compound; symmetry; theory; total spin moment per formula unit [μB]
trigonal MoONH; P3m1; r²SCAN+rVV10; 0.00